We ran DFT-r2SCAN on monoclinic PdRuLa4 (C2/c, no. 15) and found that its cell volume per atom is 29.2 Å^3/atom.